Computed values

crystal  space group  system  functional  result
BaRh₂Sn₂  I4/mmm, #139  119Sn nuclear gamma resonance (NGR) spectrum  r2SCAN meta-GGA  isomer shift against CaSnO3 or SnO2 (Sn) 1.89 mm/s; quadrupole splitting (Sn) -0.72 mm/s; field gradient Vzz (Sn) 8.63 ×10²¹ V/m²; field gradient's asymmetry (Sn) 0.00
BaRu₂Sn₂B  P4/mmm, #123  119Sn nuclear gamma resonance (NGR) spectrum  r2SCAN meta-GGA  isomer shift against CaSnO3 or SnO2 (Sn) 1.93 mm/s; quadrupole splitting (Sn) -0.31 mm/s; field gradient Vzz (Sn) 3.78 ×10²¹ V/m²; field gradient's asymmetry (Sn) 0.00
Ca₃In₁₂Sn  P4/mmm, #123  119Sn nuclear gamma resonance (NGR) spectrum  r2SCAN meta-GGA  isomer shift against CaSnO3 or SnO2 (Sn) 2.94 mm/s; quadrupole splitting (Sn) -0.48 mm/s; field gradient Vzz (Sn) 5.81 ×10²¹ V/m²; field gradient's asymmetry (Sn) 0.00
Ba₂Ag₆ZnSn  R-3m, #166  119Sn nuclear gamma resonance (NGR) spectrum  r2SCAN meta-GGA  isomer shift against CaSnO3 or SnO2 (Sn) 1.76 mm/s; quadrupole splitting (Sn) -0.13 mm/s; field gradient Vzz (Sn) 1.62 ×10²¹ V/m²; field gradient's asymmetry (Sn) 0.00
Mg₄IrSn  P-1, #2  119Sn nuclear gamma resonance (NGR) spectrum  r2SCAN meta-GGA  isomer shift against CaSnO3 or SnO2 (Sn) 2.07 mm/s; quadrupole splitting (Sn) -0.80 mm/s; field gradient Vzz (Sn) 9.18 ×10²¹ V/m²; field gradient's asymmetry (Sn) 0.54
LaPdSnGe  Cmcm, #63  119Sn nuclear gamma resonance (NGR) spectrum  r2SCAN meta-GGA  isomer shift against CaSnO3 or SnO2 (Sn) 1.91 mm/s; quadrupole splitting (Sn) -0.67 mm/s; field gradient Vzz (Sn) 8.02 ×10²¹ V/m²; field gradient's asymmetry (Sn) 0.20
YCoSn  Pnma  119Sn Mössbauer spectrum  r2SCAN meta-GGA  isomer shift against CaSnO3 or SnO2 (Sn) 1.62 mm/s; quadrupole splitting (Sn) -0.44 mm/s; field gradient Vzz (Sn) 4.89 ×10²¹ V/m²; field gradient's asymmetry (Sn) 0.78
Na₂MgSn  P6₃/mmc, #194  119Sn nuclear gamma resonance (NGR) spectrum  r2SCAN meta-GGA  isomer shift against CaSnO3 or SnO2 (Sn) 1.82 mm/s; quadrupole splitting (Sn) -0.39 mm/s; field gradient Vzz (Sn) 4.76 ×10²¹ V/m²; field gradient's asymmetry (Sn) 0.00
BaSn3As3  R-3  119Sn Mössbauer spectrum  r2SCAN+rVV10  isomer shift against CaSnO3 or SnO2 (Sn) 2.57 mm/s; quadrupole splitting (Sn) 0.53 mm/s; field gradient Vzz (Sn) -5.68 ×10²¹ V/m²; field gradient's asymmetry (Sn) 0.92
ZrAuZnSn  Pmmm, #47  119Sn nuclear gamma resonance (NGR) spectrum  r2SCAN meta-GGA  isomer shift against CaSnO3 or SnO2 (Sn) 1.88 mm/s; quadrupole splitting (Sn) -1.97 mm/s; field gradient Vzz (Sn) 23.7 ×10²¹ V/m²; field gradient's asymmetry (Sn) 0.10
CsKSnO₃  C2/c, #15  119Sn nuclear gamma resonance (NGR) spectrum  r2SCAN meta-GGA  isomer shift against CaSnO3 or SnO2 (Sn) 0.48 mm/s; quadrupole splitting (Sn) 0.93 mm/s; field gradient Vzz (Sn) -9.84 ×10²¹ V/m²; field gradient's asymmetry (Sn) 0.96
Rh₂ZnSn₂  P4/mbm, #127  119Sn nuclear gamma resonance (NGR) spectrum  r2SCAN meta-GGA  isomer shift against CaSnO3 or SnO2 (Sn) 1.55 mm/s; quadrupole splitting (Sn) -0.97 mm/s; field gradient Vzz (Sn) 11.5 ×10²¹ V/m²; field gradient's asymmetry (Sn) 0.26
Sc5Sn2As  I4/mcm  119Sn Mössbauer spectrum  r2SCAN meta-GGA  isomer shift against CaSnO3 or SnO2 (Sn) 1.81 mm/s; quadrupole splitting (Sn) -1.01 mm/s; field gradient Vzz (Sn) 11.0 ×10²¹ V/m²; field gradient's asymmetry (Sn) 0.81
Y4Co7Sn6  Im-3m  119Sn Mössbauer spectrum  r2SCAN meta-GGA  isomer shift against CaSnO3 or SnO2 (Sn) 1.77 mm/s
HgGa₂SnCl₈  R-3m, #166  119Sn nuclear gamma resonance (NGR) spectrum  r2SCAN+rVV10  isomer shift against CaSnO3 or SnO2 (Sn) 4.34 mm/s; quadrupole splitting (Sn) 0.49 mm/s; field gradient Vzz (Sn) -5.87 ×10²¹ V/m²; field gradient's asymmetry (Sn) 0.00
HfSn  P2₁3, #198  119Sn nuclear gamma resonance (NGR) spectrum  r2SCAN meta-GGA  isomer shift against CaSnO3 or SnO2 (Sn) 1.87 mm/s; quadrupole splitting (Sn) 0.99 mm/s; field gradient Vzz (Sn) -11.9 ×10²¹ V/m²; field gradient's asymmetry (Sn) 0.00
Tl2Pt3SnS6  P-3m1  119Sn Mössbauer spectrum  r2SCAN meta-GGA  isomer shift against CaSnO3 or SnO2 (Sn) 1.61 mm/s; quadrupole splitting (Sn) -0.90 mm/s; field gradient Vzz (Sn) 10.9 ×10²¹ V/m²; field gradient's asymmetry (Sn) 0.00
Mn₃Pd₄Sn  I4/mmm, #139  119Sn nuclear gamma resonance (NGR) spectrum  r2SCAN meta-GGA  isomer shift against CaSnO3 or SnO2 (Sn) 1.51 mm/s; quadrupole splitting (Sn) -0.03 mm/s; field gradient Vzz (Sn) 0.39 ×10²¹ V/m²; field gradient's asymmetry (Sn) 0.00
SnS₂  I-42d, #122  119Sn nuclear gamma resonance (NGR) spectrum  r2SCAN+rVV10  isomer shift against CaSnO3 or SnO2 (Sn) 1.32 mm/s; quadrupole splitting (Sn) -0.08 mm/s; field gradient Vzz (Sn) 1.02 ×10²¹ V/m²; field gradient's asymmetry (Sn) 0.00
La₂Pt₃SnGe₄  P-4m2, #115  119Sn nuclear gamma resonance (NGR) spectrum  r2SCAN meta-GGA  isomer shift against CaSnO3 or SnO2 (Sn) 2.07 mm/s; quadrupole splitting (Sn) 1.49 mm/s; field gradient Vzz (Sn) -18.0 ×10²¹ V/m²; field gradient's asymmetry (Sn) 0.00
SnGe4Se5  C2/m  119Sn Mössbauer spectrum  r2SCAN meta-GGA  isomer shift against CaSnO3 or SnO2 (Sn) 3.64 mm/s
Ba₃Sn₂Ge₄  C2/m, #12  119Sn nuclear gamma resonance (NGR) spectrum  r2SCAN meta-GGA  isomer shift against CaSnO3 or SnO2 (Sn) 2.11 mm/s; quadrupole splitting (Sn) 1.08 mm/s; field gradient Vzz (Sn) -13.0 ×10²¹ V/m²; field gradient's asymmetry (Sn) 0.20
Sc₁₂Ni₅Sn  Immm, #71  119Sn nuclear gamma resonance (NGR) spectrum  r2SCAN meta-GGA  isomer shift against CaSnO3 or SnO2 (Sn) 1.62 mm/s; quadrupole splitting (Sn) -0.45 mm/s; field gradient Vzz (Sn) 5.46 ×10²¹ V/m²; field gradient's asymmetry (Sn) 0.13
Mg₂Pd₄InSn  R-3m, #166  119Sn nuclear gamma resonance (NGR) spectrum  r2SCAN meta-GGA  isomer shift against CaSnO3 or SnO2 (Sn) 1.39 mm/s; quadrupole splitting (Sn) 0.08 mm/s; field gradient Vzz (Sn) -0.94 ×10²¹ V/m²; field gradient's asymmetry (Sn) 0.00
RbSnIO6  P6322  119Sn Mössbauer spectrum  r2SCAN meta-GGA  isomer shift against CaSnO3 or SnO2 (Sn) 0.17 mm/s; quadrupole splitting (Sn) -0.56 mm/s; field gradient Vzz (Sn) 6.74 ×10²¹ V/m²; field gradient's asymmetry (Sn) 0.00
Sc₂SnP  R-3m, #166  119Sn nuclear gamma resonance (NGR) spectrum  r2SCAN meta-GGA  isomer shift against CaSnO3 or SnO2 (Sn) 2.16 mm/s; quadrupole splitting (Sn) 2.64 mm/s; field gradient Vzz (Sn) -31.8 ×10²¹ V/m²; field gradient's asymmetry (Sn) 0.00
LaSn  Cmcm, #63  119Sn nuclear gamma resonance (NGR) spectrum  r2SCAN meta-GGA  isomer shift against CaSnO3 or SnO2 (Sn) 1.97 mm/s; quadrupole splitting (Sn) 1.42 mm/s; field gradient Vzz (Sn) -16.8 ×10²¹ V/m²; field gradient's asymmetry (Sn) 0.33
CaLaSn  I4/mmm, #139  119Sn nuclear gamma resonance (NGR) spectrum  r2SCAN meta-GGA  isomer shift against CaSnO3 or SnO2 (Sn) 1.81 mm/s; quadrupole splitting (Sn) 0.06 mm/s; field gradient Vzz (Sn) -0.68 ×10²¹ V/m²; field gradient's asymmetry (Sn) 0.00
Ba₃Al₂SnGe  Imm2, #44  119Sn nuclear gamma resonance (NGR) spectrum  r2SCAN meta-GGA  isomer shift against CaSnO3 or SnO2 (Sn) 1.86 mm/s; quadrupole splitting (Sn) 0.39 mm/s; field gradient Vzz (Sn) -4.42 ×10²¹ V/m²; field gradient's asymmetry (Sn) 0.56
FeSn₂O₂Cl₂  C2/m, #12  119Sn nuclear gamma resonance (NGR) spectrum  r2SCAN+rVV10  isomer shift against CaSnO3 or SnO2 (Sn) 3.38 mm/s; quadrupole splitting (Sn) 1.89 mm/s; field gradient Vzz (Sn) -21.7 ×10²¹ V/m²; field gradient's asymmetry (Sn) 0.57
MgSnBi₂  I-42d, #122  119Sn nuclear gamma resonance (NGR) spectrum  r2SCAN+rVV10  isomer shift against CaSnO3 or SnO2 (Sn) 2.09 mm/s; quadrupole splitting (Sn) -0.08 mm/s; field gradient Vzz (Sn) 0.91 ×10²¹ V/m²; field gradient's asymmetry (Sn) 0.00
CaPd₂Sn₂  C2/m, #12  119Sn nuclear gamma resonance (NGR) spectrum  r2SCAN meta-GGA  isomer shift against CaSnO3 or SnO2 (Sn) 1.89 mm/s; quadrupole splitting (Sn) -1.24 mm/s; field gradient Vzz (Sn) 14.9 ×10²¹ V/m²; field gradient's asymmetry (Sn) 0.00